DFT results

1. B2 Mg4 Sn1 in Cm, monoclinic: PET-MAD, harmonic, on a structure that the potential relaxed and DFT didn't first phononic band gap edge ratio from a machine-learned interatomic potential (upper/lower, 1 when there is no gap) 1, vibrational zero-point energy calculated with a machine learning force field 50.7 meV/atom, S_vib (298 K, MLIP) 175.7 J/(mol K)
2. O5 Pd2 Si1 Zn1 in P222_1, orthorhombic: PET-MAD, harmonic, on a structure that the potential relaxed and DFT didn't first phononic band gap edge ratio from a machine-learned interatomic potential (upper/lower, 1 when there is no gap) 1.01, vibrational zero-point energy calculated with a machine learning force field 76.7 meV/atom, S_vib (298 K, MLIP) 167.4 J/(mol K)
3. AgCu2SbO4 in Pm: PET-OMat, harmonic, on a structure that the potential relaxed and DFT didn't first phononic band gap edge ratio from a machine-learned interatomic potential (upper/lower, 1 when there is no gap) 1.03, vibrational zero-point energy calculated with a machine learning force field 55.2 meV/atom, S_vib (298 K, MLIP) 205.6 J/(mol K)
4. O32 Re1 Zr15 in P1, triclinic: a learned potential, harmonic, on a structure that the potential relaxed and DFT didn't first phononic band gap edge ratio from a machine-learned interatomic potential (upper/lower, 1 when there is no gap) 1, vibrational zero-point energy calculated with a machine learning force field 71.6 meV/atom, S_vib (298 K, MLIP) 797 J/(mol K)
5. O3 Sr1 Zn2 in Cmc2_1, orthorhombic: a learned potential, harmonic, on a structure that the potential relaxed and DFT didn't first phononic band gap edge ratio from a machine-learned interatomic potential (upper/lower, 1 when there is no gap) 1.13, vibrational zero-point energy calculated with a machine learning force field 55.3 meV/atom, S_vib (298 K, MLIP) 143.4 J/(mol K)
6. Ag4 S3 Zn1 in P2_1, monoclinic: PET-MAD, harmonic, on a structure that the potential relaxed and DFT didn't first phononic band gap edge ratio from a machine-learned interatomic potential (upper/lower, 1 when there is no gap) 1, vibrational zero-point energy calculated with a machine learning force field 25.6 meV/atom, S_vib (298 K, MLIP) 347.2 J/(mol K)
7. Cu1 O2 Ti1 in Pmma, orthorhombic: PET-MAD, harmonic, on a structure that the potential relaxed and DFT didn't first phononic band gap edge ratio from a machine-learned interatomic potential (upper/lower, 1 when there is no gap) 1, vibrational zero-point energy calculated with a machine learning force field 59.4 meV/atom, S_vib (298 K, MLIP) 87.2 J/(mol K)
8. Bi2 O5 Ru1 in Immm, orthorhombic: PET-OMat, harmonic, on a structure that the potential relaxed and DFT didn't first phononic band gap edge ratio from a machine-learned interatomic potential (upper/lower, 1 when there is no gap) 1.17, vibrational zero-point energy calculated with a machine learning force field 56.2 meV/atom, S_vib (298 K, MLIP) 190.4 J/(mol K)
9. CaHfO in Pmmn: PET-MAD, harmonic, on a structure that the potential relaxed and DFT didn't first phononic band gap edge ratio from a machine-learned interatomic potential (upper/lower, 1 when there is no gap) 1, vibrational zero-point energy calculated with a machine learning force field 41.8 meV/atom, S_vib (298 K, MLIP) 85.8 J/(mol K)
10. BF3 in P63/m: a learned potential, harmonic, on a structure that the potential relaxed and DFT didn't first phononic band gap edge ratio from a machine-learned interatomic potential (upper/lower, 1 when there is no gap) 3.45, vibrational zero-point energy calculated with a machine learning force field 91.7 meV/atom, S_vib (298 K, MLIP) 113.2 J/(mol K)
11. Si1 Zr2 in I4/mcm, tetragonal: a learned potential, harmonic, on a structure that the potential relaxed and DFT didn't first phononic band gap edge ratio from a machine-learned interatomic potential (upper/lower, 1 when there is no gap) 1.2, vibrational zero-point energy calculated with a machine learning force field 39.6 meV/atom, S_vib (298 K, MLIP) 81.9 J/(mol K)
12. Ge1 Sn1 Zr1 in Cmcm, orthorhombic: PET-MAD, harmonic, on a structure that the potential relaxed and DFT didn't first phononic band gap edge ratio from a machine-learned interatomic potential (upper/lower, 1 when there is no gap) 1, vibrational zero-point energy calculated with a machine learning force field 26.0 meV/atom, S_vib (298 K, MLIP) 111.0 J/(mol K)
13. N5 Pr1 W1 Zn3 in P2_1, monoclinic: PET-OMat, harmonic, on a structure that the potential relaxed and DFT didn't first phononic band gap edge ratio from a machine-learned interatomic potential (upper/lower, 1 when there is no gap) 1.16, vibrational zero-point energy calculated with a machine learning force field 59.9 meV/atom, S_vib (298 K, MLIP) 234 J/(mol K)
14. Ge4 Mo8 Sc9 Si12 V3 in Pm, monoclinic, element: Ge: a learned potential, harmonic, on a structure that the potential relaxed and DFT didn't first phononic band gap edge ratio from a machine-learned interatomic potential (upper/lower, 1 when there is no gap) 1.03, vibrational zero-point energy calculated with a machine learning force field 47.8 meV/atom, S_vib (298 K, MLIP) 828 J/(mol K), germanium phonon band centre from a machine-learned interatomic potential 215 1/cm, rms displacement of Ge along one axis at 298 K from a machine-learned potential 0.060 angstrom
15. Na3 P3 Zn2 in Imma, orthorhombic: PET-MAD, harmonic, on a structure that the potential relaxed and DFT didn't first phononic band gap edge ratio from a machine-learned interatomic potential (upper/lower, 1 when there is no gap) 1.39, vibrational zero-point energy calculated with a machine learning force field 34.2 meV/atom, S_vib (298 K, MLIP) 254.4 J/(mol K)
16. Pt3 Sn2 Zn5 in P-3m1, trigonal: PET-MAD, harmonic, on a structure that the potential relaxed and DFT didn't first phononic band gap edge ratio from a machine-learned interatomic potential (upper/lower, 1 when there is no gap) 1, vibrational zero-point energy calculated with a machine learning force field 22.7 meV/atom, S_vib (298 K, MLIP) 418 J/(mol K)